DFT results

Formula; Symmetry; Case; Functional; Remark; Result
ordered Hf0.5Zr0.5O2; Pc, No. 7; Y–Sc complex (YHf–ScHf), ordered alloy structure; r2SCAN; the host may rearrange around Sc_Hf–Y_Hf(+1); E(0/+1) - E_VBM -0.07 eV
intermetallic CaMg2Bi2; P-3m1, No. 164; Fe substitutional on Mg (FeMg); HSE06; -; "E(-1/0) - E_VBM 0.73 eV; E_CBM - E(-1/0) 0.39 eV"
beta-trisilicon tetranitride; -; O interstitial (O(i)); HSE06; the host may rearrange around O_i(-2); "E(-2/0) - E_VBM 2.48 eV; E_CBM - E(-2/0) 3.30 eV"
ordered Mg0.2Cd0.8S; R3m, No. 160; In substitutional on Cd (InCd), site 3a: 0 0 0.8; HSE06; -; "E(0/+1) - E_VBM 2.35 eV; E_CBM - E(0/+1) 0.04 eV"
bismuth tungsten oxide (Bi6WO12); R-3, No. 148; Cl substitutional on O (ClO), at (0.04, 0.17, 0.88), Wyckoff 18f; r2SCAN+rVV10 with HSE06 band edges; further charges may be stable; "E(0/+1) - E_VBM 2.90 eV; E_CBM - E(0/+1) 0.43 eV"
molybdenum iron phosphide (MoFe2P12); Pbcn, No. 60; P vacancy defect (VP), Wyckoff position 8d at (0.17, 0.02, 0.8); HSE06; further charges may be stable; "E(-1/0) - E_VBM 0.53 eV; E_CBM - E(-1/0) 0.11 eV; E(-2/-1) - E_VBM 0.55 eV; E_CBM - E(-2/-1) 0.09 eV"
calcium titanium oxide (Ca3Ti2O7); Cmc21, No. 36; Ti vacancy defect (VTi); HSE06; further charges may be stable; "E(+2/+4) - E_VBM 1.27 eV; E_CBM - E(+2/+4) 2.79 eV; E(0/+2) - E_VBM 1.52 eV; E_CBM - E(0/+2) 2.54 eV; E(-4/0) - E_VBM 1.70 eV; E_CBM - E(-4/0) 2.36 eV"
monoclinic Bi2Te2O5(TeO3)2; -; Bi vacancy defect (VBi), Wyckoff position 4e at (0.14, 0.12, 0.08); HSE06; -; "E(-3/-1) - E_VBM 1.40 eV; E_CBM - E(-3/-1) 2.67 eV"
Ti(SeO3)2; P21/c, No. 14; H interstitial (H(i)); HSE06; -; "E(0/+1) - E_VBM 3.40 eV; E_CBM - E(0/+1) 0.62 eV; E(-1/0) - E_VBM 3.75 eV; E_CBM - E(-1/0) 0.28 eV"
ReI3 (rhenium(III) iodide); P21/m, No. 11; O substitutional on I (OI), Wyckoff position 2e at (0.46, 0.25, 0.56); r2SCAN+rVV10 with HSE06 band edges; -; "E(-1/0) - E_VBM 0.96 eV; E_CBM - E(-1/0) 0.37 eV"
ferroelectric orthorhombic hafnium dioxide; -; W substitutional on Hf (WHf); HSE06; further charges may be stable; "E(-3/-1) - E_VBM 5.18 eV; E_CBM - E(-3/-1) 0.91 eV; E(-4/-3) - E_VBM 5.31 eV; E_CBM - E(-4/-3) 0.78 eV"
1T-ZrSe2; P-3m1; Al on Zr's site; r2SCAN+rVV10 with HSE06 band edges; -; "E(-1/0) - E_VBM 0.01 eV; E_CBM - E(-1/0) 0.96 eV"
rubidium platinum sulfide (RbPt2S3); R-3m, No. 166; H interstitial (H(i)); HSE06; -; "E(0/+1) - E_VBM 0.85 eV; E_CBM - E(0/+1) 1.32 eV; E(-1/0) - E_VBM 1.68 eV; E_CBM - E(-1/0) 0.49 eV"
cesium copper sulfide (CsCuS4); P212121, No. 19; N substitutional on S (NS), site 4a: 0.15 0.36 0.85; HSE06; -; "E(0/+1) - E_VBM 0.49 eV; E_CBM - E(0/+1) 2.35 eV; E(-1/0) - E_VBM 1.68 eV; E_CBM - E(-1/0) 1.17 eV"
wurtzite GaN; P63mc; interstitial N next to interstitial N; r2SCAN; -; "E(+1/+2) - E_VBM 1.29 eV; E(0/+1) - E_VBM 1.60 eV"
KTP-type potassium germanyl phosphate; -; N substitutional on O (NO), site 4a: 0.11 0.81 0.53; HSE06; -; "E(-1/0) - E_VBM 2.41 eV; E_CBM - E(-1/0) 3.23 eV"